potassium lithium beryllium antimonide (KLiBe2Sb2) (P-3m1, No. 164), lattice parameters set to KLiBe2As2 values by mBEEF => density of states N(E) averaged over approximately EF ± 0.2 eV 0.055 states/eV per atom
Sr2NI(0001) [R-3m] on a CaSb2O6(10-11) [P-31m] substrate by r2SCAN+rVV10 => work per unit area to separate the interface into two free surfaces 0.26 J/m2, shortest interatomic distance across the interface 3.18 Å, dipole potential step across the interface -0.54 eV